DFT results

RuLi4O5 [C2/c] was studied in r2SCAN meta-GGA, where its energy above hull equals 0.0 meV/atom, its cohesive energy equals 4.45 eV/atom and its density equals 3.44 g/cm³. PuMnRbBr6 [P-31c] was studied in r2SCAN+U, where its energy above hull equals 20 meV/atom and its density equals 4.17 g/cm³. Co4LaSr3O12 [Pm] was studied in r2SCAN+U, where its energy above hull equals 14 meV/atom and its density equals 5.72 g/cm³. C10H10N2O4 [P21/c] was studied in r2SCAN+rVV10, where its energy above hull equals 317 meV/atom, its cohesive energy equals 4.91 eV/atom and its density equals 1.45 g/cm³.